Computed values

We ran r2SCAN meta-GGA on CaLa5Zn4 (P4/mmm) and found that its net magnetisation per formula unit is 0.12 Bohr magnetons.